Calculated properties

* KCuF4 (Cmc21): r2SCAN+rVV10 conventional cell volume 324.5 Å³, number of atoms in the cell 24, volume per atom 13.52 Å³